First-principles data

Task: estimate the PET-OMat-S (machine-learned potential) result for HfCr2 in Fd-3m.
Answer: unit cell volume (24 atoms) 356.3 Å³

Task: estimate the MACE-MPA-0 (machine-learned potential) result for CuPt-ordered GaAlAs₂ in R3m.
Answer: unit cell volume (hexagonal axes) 282.3 Å³ and number of atoms in the cell 12

Q: What does r²SCAN+rVV10 give for MnRu2Se5 in R3m?
A: The unit cell volume (hexagonal axes) is 508.6 Å³ and the number of formula units Z is 3.

Task: estimate the r²SCAN+rVV10 result for SbAsTe₃ in C2/m.
Answer: unit cell volume 621.4 Å³ and number of atoms in the cell 20

Q: What does r²SCAN give for Sr3CaAu6Ag2 in F222?
A: The unit cell volume is 1196 Å³ and the number of formula units Z is 4.

Task: estimate the r²SCAN result for YHfPt₄Ga₂ in P-6m2.
Answer: unit cell volume (Z = 1) 142.9 Å³

Task: estimate the HSE06 result for Ba₂H₃I in P-3m1.
Answer: unit cell volume 142.2 Å³ and number of formula units Z 1

Q: What does r²SCAN+rVV10 give for KOsGe2 in R-3m?
A: The unit cell volume (hexagonal axes, Z = 3) is 274.8 Å³.

Task: estimate the PBE result for Fe in Fm-3m (remark: doubtful).
Answer: unit cell volume (4 atoms) 41.06 Å³

Q: What does HSE06+D3 give for CSe in Pnma?
A: The unit cell volume (8 atoms) is 265.1 Å³ and the volume per atom is 33.14 Å³.

Q: What does mBEEF give for Hg₄SSeTe₂ in Amm2?
A: The unit cell volume is 501.3 Å³ and the number of atoms in the cell is 16.

Q: What does r²SCAN give for NiAsSe in P2₁/c?
A: The unit cell volume (Z = 4) is 205.7 Å³.

Task: estimate the PBEsol result for CuSn8Sb in C222.
Answer: unit cell volume 517.5 Å³, number of atoms in the cell 20 and volume per atom 25.88 Å³

Task: estimate the PBEsol result for B1 CdO.
Answer: unit cell volume (Z = 4) 104.3 Å³

Q: What does r²SCAN+rVV10 give for Ba3TiBi3 in Cmce?
A: The unit cell volume is 2283 Å³, the number of atoms in the cell is 56 and the volume per atom is 40.77 Å³.

Task: estimate the PBEsol result for MgSc₂In in Fm-3m.
Answer: unit cell volume (Z = 4) 346.8 Å³ and volume per atom 21.67 Å³